At the DFT (r2SCAN) level, Ta7Mn6 in R-3m shows an EFG Vzz (Mn) of -1.29 ×10²¹ V/m², a ηQ(Mn) of 0.52, an absolute value of eQV_zz/h at the manganese nucleus of 10.3 MHz and a frequency of the uppermost Mn NQR line of 2.95 MHz.
According to r2SCAN + SOC, mobile electrons in WHoO4Cl in C2/m has a thermopower at 600 K for a doping level of 1e+18 cm⁻³ of -624 uV/K, a thermopower at 600 K for a doping level of 1e+19 cm⁻³ of -426 uV/K, a thermopower at 600 K for a doping level of 1e+20 cm⁻³ of -233 uV/K and a thermopower at 600 K for a doping level of 1e+21 cm⁻³ of -75 uV/K.
At the DFT (r2SCAN) level, Al2Ir2NiCrTi2 in P-4m2 shows a Ti-projected spin moment magnitude from a calculation with spin-orbit coupling of 0.28 Bohr magnetons, a Cr-projected spin moment magnitude from a calculation with spin-orbit coupling of 2.17 Bohr magnetons, a Ni-projected spin moment magnitude from a calculation with spin-orbit coupling of 0.61 Bohr magnetons and a total spin mag. moment incl. SO coupling of 0.94 μB per formula unit.
According to r2SCAN+rVV10, Hg2GePo4 in I-4 has a g(EF) of 0.007 per eV per atom.
According to DFT (r2SCAN), HfHgF6 in R-3 (remark: doubtful: it relaxed to a cell whose proportions differ from the given one's by over 8%) has a bulk modulus B of 15 GPa.
At the DFT (r2SCAN) level, Y3CS2 in Immm shows a hyperbolic bandwidth of 0.01 eV and an average interband dielectric loss factor ε″ over the 800–2500 nm band of 1.1.
According to DFT (r2SCAN), CoCeGe2 in Cmcm has a Ce 5d contribution to N(EF) in states per eV per Ce atom of 0.38, a Ce 4f contribution to N(EF) in states per eV per Ce atom of 1.77, a Co 3d contribution to N(EF) in states per eV per Co atom of 0.69, a Ge 4s contribution to N(EF) in states per eV per Ge atom of 0.021 and a Ge 4p contribution to N(EF) in states per eV per Ge atom of 0.17.
According to PET-OMat-S+D3(BJ) (machine-learned potential), ZnHgBe2S4 in P3m1 has a Voigt–Reuss–Hill shear modulus of 32.83 GPa, a Young's modulus (Voigt–Reuss–Hill average) of 86.23 GPa, an elastic tensor component C11 of 114.1 GPa, an elastic tensor component C12 of 50.23 GPa, an elastic tensor component C13 of 46.98 GPa and an elastic tensor component C33 of 190.8 GPa.
At the r2SCAN+rVV10 level, C13H10ClN3OS in P-1 shows a 2p orbital population per N atom (occupied states) of 3.5, a N 2p-band center vs. VBM (occupied states) of -5.39 eV, a 3p orbital population per S atom (occupied states) of 4.4, a S 3p-band center vs. VBM (occupied states) of -1.18 eV, a 3p orbital population per Cl atom (occupied states) of 5.1 and a Cl 3p-band center vs. VBM (occupied states) of -3.53 eV.
According to SevenNet-0 (machine-learned potential), RuBi2O6 in C2/m has a bulk modulus B of 80 GPa.
According to DFT (r2SCAN), Si(001)/PtSi(001) heterointerface with In atoms occupying Si sites (0.84×10¹⁴ per cm²) (remark: the Fermi level reaches a band edge; an idealized interface; this method failed its lab check) has a change in n-type Schottky barrier height (doped − undoped) of -0.04 eV.
According to DD-RSH-CAM, interstitial O (O_i) in A-La2O3 has a ZPL (e⁻ capture at q = +1) of 4.95 eV, a reorganization energy for electron capture by the q = +1 defect of 1.38 eV, a vertical emission energy for radiative electron capture by the +1 state of 3.57 eV and a luminescence band width at room temperature for capture of an electron by the defect with charge +1 of 0.93 eV.
According to r2SCAN+rVV10, SnSr5Te6 in C2/m (at 300 K) has a wavenumber below which modes carry 50% of the heat in a polycrystal with 100 nm grains of 47 cm^-1 and a wavenumber below which modes carry 90% of the heat in a polycrystal with 100 nm grains of 98 cm^-1.
At the rev-vdW-DF2 level, an ultrathin sheet of NbTaCSe2 (two layers, turned 180°, Se over C) shows a DOS within ~0.2 eV of EF of 0.224 states/eV per atom and an interlayer binding energy Eb of the two sheets of 0.391 J/m².
According to HSEsol, FeMn2Si in F-43m (remark: doubtful) has a magnetic moment of 0.50 μB/atom.
According to DFT (r2SCAN), CuNiMn2Sb2 in R3m has a real permittivity ε′ at 633 nm of 10 and an Im(ε) at 633 nm of 10.